With r2SCAN, we obtain for Ag1 In1 Sr1 (No. 189) a C33 of 68.74 GPa, a C44 of 27.57 GPa, a Hill-averaged Poisson ratio of 0.281, a longitudinal sound velocity vl (polycrystalline) of 3.385 km s⁻¹, a vt (polycrystal) of 1.869 km s⁻¹ and a Debye temperature ΘD from the average sound velocity of 206.2 K.